Sn2Ge2S4TeSe3, sheet / rev-vdW-DF2 (remark: doubtful: it includes the strain energy of another functional's geometry) / energy of mixing from SnGeS2Se2 and SnGeS2Te2 as such sheets 17.97 meV/atom